Calculated properties

Calculations on Cu4Al [P-3m1] with r2SCAN meta-GGA yield a volume of the conventional unit cell of 121.6 Å³ and a number of atoms in the cell of 10.

Calculations on Pd4Al3 [Immm] with DFT (PBEsol) yield a volume of the unit cell (14 atoms) of 202.0 Å³.

Calculations on quaternary Heusler MnFeCoGa [F-43m] with MACE-MPA-0 (machine-learned potential) yield a cell volume V (16 atoms) of 190.0 Å³.

With r2SCAN meta-GGA, we obtain for InGaAl2P4 [P3m1] a unit-cell volume of 173.7 Å³ and a number of atoms in the cell of 8.